With r2SCAN+D3(BJ), we obtain for Sn2VS6 (R-3) a DOS near EF (about ±0.2 eV) of 0.361 states/eV per atom. With r2SCAN+rVV10, we obtain for SnAgSiSe4 (I-4) (remark: elastically unstable) a volumetric mass density of 4.78 g/cm^3. Calculations on Y4C3 (I-43d) with HSE06 hybrid DFT yield a computed Eg of 1.14 eV. With r2SCAN meta-GGA, we obtain for K2IrBr2Cl4 (I4/mmm) a mean combined spin moment of each Ir atom and the polarization it induces of 0.99 μB. Calculations on Ag6SeF5 (C2/m) with r2SCAN meta-GGA yield a bandwidth of hyperbolic dispersion of 0.36 eV and a mean imaginary dielectric constant ε₂ due to interband transitions at wavelengths of 800 to 2500 nm of 2.6. Calculations on Pt3Ni3Hf2 (Pmmm) with r2SCAN meta-GGA yield a shortest Hf–Ni distance of 2.69 Å, a shortest Ni–Pt distance of 2.70 Å and a first-neighbor distance r(Pt–Pt) of 2.74 Å. Calculations on NaBiZr2O6 (C2/m) with MACE-MPA-0 (machine-learned potential) (remark: without LO-TO splitting) yield a maximum zone-center phonon frequency (no LO-TO splitting) of 752 cm^-1. With HSE06 hybrid DFT, we obtain for Ta9VO25 (I-4) a V/N of 13.5 A^3/atom. With r2SCAN meta-GGA, we obtain for AlPtO4 (Cmmm) a magnetic moment per atom of 0.00 μB per atom. Calculations on hydrogen in an interstitial position in rhombohedral silver bismuth diselenide with DD-RSH-CAM yield a charge-state transition level (0/+) referenced to the VBM of 0.68 eV and a charge-state transition level (0/+) under the CBM of 0.00 eV. With r2SCAN meta-GGA, we obtain for the (111) surface of C15 ScIr2 (Fd-3m) (ending in half a plane of Ir over Sc) an electron work function of 3.32 eV. With r2SCAN+D3, we obtain for amorphous S-Ge-Si (35 at.% Ge and 20 at.% Si, balance S) (remark: a learned potential made the glass) a form. energy of -0.251 eV/atom. With HSE06 hybrid DFT, we obtain for a neutral vacancy on the platinum sublattice (next to 3 Al and 6 U) in AlPtU (P-62m) (27-atom cell) a DOS near EF (about ±0.4 eV) of 0.480 states/eV per atom, a spin polarization near the Fermi level of -2.37 %, a net spin magnetization integrated over the cell of 17.43 μB and a largest atomic spin magnetic moment of 1.894 μB. With r2SCAN meta-GGA, we obtain for the (013) facet of ZnBa2S3 (Pnma) a surface ionisation energy of 4.62 eV. Calculations on CmS2 (P21/c) with HSE06 hybrid DFT yield a computed direct gap Eg^dir of 1.30 eV and a computed Eg^SOC of 1.28 eV. With r2SCAN+SOC, we obtain for CrSrF6 (R-3) a spin magnetization of 0.20 T.